Computed values

Task: estimate the r²SCAN result for MgB2S4 (#87).
Answer: cell volume (14 atoms) 244.5 Å³

Task: estimate the HSE result for SrSn2As2 (#12).
Answer: unit-cell volume 279.7 Å³, number of atoms in the cell 10 and volume per atom 27.97 Å³

Q: What does r2SCAN+rVV10 give for NbS2Cl2 (C2/m)?
A: The cell volume V (Z = 4) is 433.0 Å³.

Q: What does GGA-PBEsol give for HfTi3N2 (#38)?
A: The conventional cell volume is 153.6 Å³ and the number of formula units Z is 2.

Q: What does r²SCAN give for Hf5BN4 (#63)?
A: The unit cell volume (Z = 4) is 473.6 Å³.

Q: What does GGA-PBEsol give for IrO2 (#205)?
A: The volume of the conventional unit cell (12 atoms) is 115.0 Å³.

Q: What does optB88-vdW give for Sn4S2SeTe (C2/m)?
A: The unit cell volume (16 atoms) is 440.0 Å³ and the volume per atom is 27.50 Å³.

Q: What does PET-OMat-S (machine-learned potential) give for Zr2MoGe2Si4 (C222)?
A: The unit cell volume is 291.3 Å³, the number of atoms in the cell is 18 and the volume per atom is 16.18 Å³.